At the r²SCAN level, TiSmGe (space group I4/mmm) shows an unscreened Drude ħω_p of 2.52 eV, a minimum Drude plasma frequency over polarization directions of 1.76 eV, an energy of the lowest plasmon mode of 15.20 eV, a solar-weighted absorptance of an optically thick sample of 53 %, a visible transmittance T_vis at a film thickness of 10 nm of 29 % and a width of the energy range where the principal components of Re ε differ in sign of 0.00 eV.
According to r2SCAN + SOC, GaCuOS (space group P21/c) (remark: The undoped crystal's own electrons and holes change the coefficient by 10 μV/K or more up to 10¹⁹ per cm³ at 600 K and up to 10²⁰ at 900 K, and the second set's often at heavier doping and lower temperature too. Those values, of which some even have their sign reversed, hang on the gap, and on giving electrons and holes the same relaxation time. r2SCAN usually makes a gap too narrow. HSE06 gives these bands a gap of 1.33 eV) has an undoped electrical conductivity over relaxation time at 300 K of 0.00083 ×10¹⁸ per Ω m s, an undoped electrical conductivity over relaxation time at 600 K of 0.14 ×10¹⁸ per Ω m s and an undoped electrical conductivity over relaxation time at 900 K of 0.88 ×10¹⁸ per Ω m s.
According to GGA-PBEsol, RuFeB2 (space group Imm2) (remark: without LO-TO splitting) has an ω_max(Γ) of 880 cm^-1.
According to r²SCAN, Zn2Au4Y3 (space group Amm2) has an unscreened plasma frequency of 4.34 eV, a root-mean-square Fermi velocity of 5.17 ×10⁵ m/s, a λ × ρ0 of 14.5 ×10⁻¹⁶ Ω m², an ωp,min of 3.79 eV, a max. plasma freq. of 5.03 eV and a product of resistivity and electron mean free path along the most favourable axis of 9.61 ×10⁻¹⁶ Ω m².
At the r²SCAN level, Sr2Pd3In (space group R-3m) shows a main component Vzz of the EFG tensor at Sr of 1.92 ×10²¹ V/m², a quadrupole asymmetry parameter for strontium of 0.00, an absolute value of eQV_zz/h at the strontium nucleus of 14.2 MHz, a Sr NQR frequency ν_NQR (highest line) of 2.36 MHz, a main component Vzz of the EFG tensor at Pd of -9.02 ×10²¹ V/m² and a quadrupole asymmetry parameter for palladium of 0.38.
At the r²SCAN level, MgTi2O5 (space group Cmc21) shows a hole effective mass along [001] of 1.6 m₀, a hole effective mass along [010] of 3.0 m₀ and an effective hole mass parallel to a of 6.2 m₀.
At the r²SCAN level, NiRhVTi5 (space group Pmm2) shows an E_form of -0.30 eV atom⁻¹.
At the HSE06 + SOC level, holes in SnZnAsP (space group Cc) shows a highest power factor normalised by the relaxation time at 300 K of 9.2 ×10¹⁰ W/(m K² s), a highest power factor normalised by the relaxation time at 600 K of 33 ×10¹⁰ W/(m K² s) and a highest power factor normalised by the relaxation time at 900 K of 64 ×10¹⁰ W/(m K² s).
According to HSE06 + SOC, electrons in CaZnGe (space group P-6m2) has a highest power factor normalised by the relaxation time at 300 K of 1.5 ×10¹⁰ W/(m K² s), a highest power factor normalised by the relaxation time at 600 K of 1.7 ×10¹⁰ W/(m K² s) and a highest power factor normalised by the relaxation time at 900 K of 0.82 ×10¹⁰ W/(m K² s).
According to PBEsol+DMFT at 600 K with a fixed double counting, paramagnetic, In5Ni3Tm2 (space group Cmc21) (remark: 4f levels left out; 4f moments left out) has a gap in the paramagnetic DMFT spectral function of 0.0 eV, a mass enhancement m*/m from DFT+DMFT of 1.11, a DMFT electronic specific heat coefficient per formula unit of 13.7 mJ/(mol K²), a highest DMFT-calculated instantaneous local moment along the quantization axis of 0.98 μ_B and a largest persistent on-site moment along one axis in the paramagnetic DMFT solution of 0.06 μ_B.
At the GGA-PBEsol level, WRuIrRh (space group Pmmm) (on the lattice of WRuIrCo) shows an electronic DOS in a window of about ±0.2 eV centered on the Fermi energy of 0.443 states/eV per atom, a mean Fermi velocity ⟨vF⟩ of 5.980 10⁵ m/s, an unscreened plasma energy averaged over polarisation directions of 6.078 eV and a direction-averaged ρλ of 9.914 10⁻¹⁶ Ω m².
At the r2SCAN+rVV10 level, CrSeS (space group P-3m1) shows an E_form of -0.61 eV atom⁻¹.